Computed values

ordered MoSe₁.₅S₀.₅ (P3m1, trigonal) was studied in r²SCAN + spin-orbit coupling (remark: The undoped crystal's own electrons and holes change the coefficient by 10 μV/K or more up to 10¹⁹ per cm³ at 900 K, and the second set's often at heavier doping and lower temperature too. Those values hang on the gap, and on giving electrons and holes the same relaxation time. r2SCAN usually makes a gap too narrow. HSE06 gives these bands a gap of 1.19 eV), where its undoped conductivity over relaxation time (600 K) equals 0.0021 ×10¹⁸ per Ω m s and its undoped conductivity over relaxation time (900 K) equals 0.056 ×10¹⁸ per Ω m s.
Within HSE06 + spin-orbit coupling, ZnInGaTe2Se2 (P1) is found to have a undoped conductivity over relaxation time (900 K) of 8.2e-05 ×10¹⁸ per Ω m s.
CaP₇ (P2₁/c, monoclinic) was studied in HSE06 + spin-orbit coupling, where its undoped conductivity over relaxation time (best conducting, 900 K) equals 0.00044 ×10¹⁸ per Ω m s, its undoped conductivity over relaxation time (second, 900 K) equals 0.00042 ×10¹⁸ per Ω m s and its undoped conductivity over relaxation time (third, 900 K) equals 0.00025 ×10¹⁸ per Ω m s.
Within r²SCAN + spin-orbit coupling, half-Heusler TiRhSb (remark: The undoped crystal's own electrons and holes change the coefficient by 10 μV/K or more up to 10¹⁹ per cm³ at 900 K, and the second set's often at heavier doping and lower temperature too. Those values hang on the gap, and on giving electrons and holes the same relaxation time) is found to have a undoped conductivity over relaxation time (600 K) of 0.0018 ×10¹⁸ per Ω m s and a undoped conductivity over relaxation time (900 K) of 0.065 ×10¹⁸ per Ω m s.
Within HSE06 + spin-orbit coupling, Sr3SiO (Imma) is found to have a undoped conductivity over relaxation time (a, 300 K) of 1.4e-05 ×10¹⁸ per Ω m s, a undoped conductivity over relaxation time (a, 600 K) of 0.013 ×10¹⁸ per Ω m s, a undoped conductivity over relaxation time (a, 900 K) of 0.17 ×10¹⁸ per Ω m s, a undoped conductivity over relaxation time (b, 300 K) of 1.3e-05 ×10¹⁸ per Ω m s, a undoped conductivity over relaxation time (b, 600 K) of 0.013 ×10¹⁸ per Ω m s and a undoped conductivity over relaxation time (b, 900 K) of 0.18 ×10¹⁸ per Ω m s.
3R-InSe was studied in HSE06 + spin-orbit coupling, where its undoped conductivity over relaxation time (600 K) equals 5.5e-05 ×10¹⁸ per Ω m s and its undoped conductivity over relaxation time (900 K) equals 0.0038 ×10¹⁸ per Ω m s.
Zr3Ni4Sb2As2 (I-42m) was studied in r²SCAN + spin-orbit coupling (remark: The undoped crystal's own electrons and holes change the coefficient by 10 μV/K or more up to 10¹⁸ per cm³ at 600 K and up to 10²⁰ at 900 K, and the second set's often at heavier doping and lower temperature too. Those values, of which some even have their sign reversed, hang on the gap, and on giving electrons and holes the same relaxation time. r2SCAN usually makes a gap too narrow. HSE06 gives these bands a gap of 0.75 eV), where its undoped conductivity over relaxation time (a, 300 K) equals 2.6e-05 ×10¹⁸ per Ω m s, its undoped conductivity over relaxation time (a, 600 K) equals 0.024 ×10¹⁸ per Ω m s, its undoped conductivity over relaxation time (a, 900 K) equals 0.32 ×10¹⁸ per Ω m s, its undoped conductivity over relaxation time (c, 300 K) equals 1.3e-05 ×10¹⁸ per Ω m s, its undoped conductivity over relaxation time (c, 600 K) equals 0.020 ×10¹⁸ per Ω m s and its undoped conductivity over relaxation time (c, 900 K) equals 0.32 ×10¹⁸ per Ω m s.
Na3As-type Na₃Sb was studied in HSE06 + spin-orbit coupling, where its undoped conductivity over relaxation time (600 K) equals 0.00097 ×10¹⁸ per Ω m s and its undoped conductivity over relaxation time (900 K) equals 0.030 ×10¹⁸ per Ω m s.
Within r²SCAN + spin-orbit coupling, Ag2S (Cmcm) is found to have a undoped conductivity over relaxation time (900 K) of 0.0016 ×10¹⁸ per Ω m s.
AlSb (P4₂/mnm, tetragonal) was studied in r²SCAN + spin-orbit coupling (remark: The undoped crystal's own electrons and holes change the coefficient by 10 μV/K or more up to 10¹⁸ per cm³ at 900 K, and the second set's often at heavier doping and lower temperature too. Those values hang on the gap, and on giving electrons and holes the same relaxation time. r2SCAN usually makes a gap too narrow. HSE06 gives these bands a gap of 1.12 eV), where its undoped conductivity over relaxation time (a, 600 K) equals 0.00064 ×10¹⁸ per Ω m s, its undoped conductivity over relaxation time (a, 900 K) equals 0.023 ×10¹⁸ per Ω m s, its undoped conductivity over relaxation time (c, 600 K) equals 0.00040 ×10¹⁸ per Ω m s and its undoped conductivity over relaxation time (c, 900 K) equals 0.018 ×10¹⁸ per Ω m s.
NdZnAsO (P4/nmm) was studied in r²SCAN + spin-orbit coupling (remark: The undoped crystal's own electrons and holes change the coefficient by 10 μV/K or more up to 10¹⁸ per cm³ at 900 K, and the second set's often at heavier doping and lower temperature too. Those values hang on the gap, and on giving electrons and holes the same relaxation time. r2SCAN usually makes a gap too narrow. In the DFT code and without spin-orbit coupling, HSE06 gives these bands a gap of 1.61 eV), where its undoped conductivity over relaxation time (a, 600 K) equals 0.00019 ×10¹⁸ per Ω m s, its undoped conductivity over relaxation time (a, 900 K) equals 0.012 ×10¹⁸ per Ω m s, its undoped conductivity over relaxation time (c, 600 K) equals 3e-05 ×10¹⁸ per Ω m s and its undoped conductivity over relaxation time (c, 900 K) equals 0.0017 ×10¹⁸ per Ω m s.
Within r²SCAN + spin-orbit coupling, Ag₂HgSnSe₂S₂ (C2, monoclinic) (remark: The undoped crystal's own electrons and holes change the coefficient by 10 μV/K or more up to 10¹⁸ per cm³ at 300 K, up to 10¹⁹ at 600 K and up to 10²⁰ at 900 K, and the second set's often at heavier doping and lower temperature too. Those values, of which some even have their sign reversed, hang on the gap, and on giving electrons and holes the same relaxation time. r2SCAN usually makes a gap too narrow. HSE06 gives these bands a gap of 0.74 eV) is found to have a undoped conductivity over relaxation time (best conducting, 300 K) of 0.030 ×10¹⁸ per Ω m s, a undoped conductivity over relaxation time (best conducting, 600 K) of 0.56 ×10¹⁸ per Ω m s, a undoped conductivity over relaxation time (best conducting, 900 K) of 1.8 ×10¹⁸ per Ω m s, a undoped conductivity over relaxation time (second, 300 K) of 0.030 ×10¹⁸ per Ω m s, a undoped conductivity over relaxation time (second, 600 K) of 0.55 ×10¹⁸ per Ω m s and a undoped conductivity over relaxation time (second, 900 K) of 1.7 ×10¹⁸ per Ω m s.
Within r²SCAN + spin-orbit coupling, Sr₆Si₂NF (Fm-3m, cubic) (remark: The undoped crystal's own electrons and holes change the coefficient by 10 μV/K or more up to 10¹⁹ per cm³ at 600 K and up to 10¹⁹ at 900 K, and the second set's often at heavier doping and lower temperature too. Those values hang on the gap, and on giving electrons and holes the same relaxation time. r2SCAN usually makes a gap too narrow. HSE06 gives these bands a gap of 0.38 eV) is found to have a undoped conductivity over relaxation time (300 K) of 0.042 ×10¹⁸ per Ω m s, a undoped conductivity over relaxation time (600 K) of 0.74 ×10¹⁸ per Ω m s and a undoped conductivity over relaxation time (900 K) of 2.4 ×10¹⁸ per Ω m s.
ZrPtGe (Pnma, orthorhombic) was studied in HSE06 + spin-orbit coupling, where its undoped conductivity over relaxation time (300 K) equals 18 ×10¹⁸ per Ω m s, its undoped conductivity over relaxation time (600 K) equals 21 ×10¹⁸ per Ω m s and its undoped conductivity over relaxation time (900 K) equals 27 ×10¹⁸ per Ω m s.
CuInTiS₄ (Imma, orthorhombic) was studied in HSE06 + spin-orbit coupling, where its undoped conductivity over relaxation time (c, 300 K) equals 9.3e-06 ×10¹⁸ per Ω m s, its undoped conductivity over relaxation time (c, 600 K) equals 0.0073 ×10¹⁸ per Ω m s and its undoped conductivity over relaxation time (c, 900 K) equals 0.094 ×10¹⁸ per Ω m s.
Tl2HgSiSe4 (I-42m) was studied in HSE06 + spin-orbit coupling, where its undoped conductivity over relaxation time (a, 600 K) equals 0.00011 ×10¹⁸ per Ω m s, its undoped conductivity over relaxation time (a, 900 K) equals 0.0064 ×10¹⁸ per Ω m s, its undoped conductivity over relaxation time (c, 600 K) equals 0.00012 ×10¹⁸ per Ω m s and its undoped conductivity over relaxation time (c, 900 K) equals 0.0085 ×10¹⁸ per Ω m s.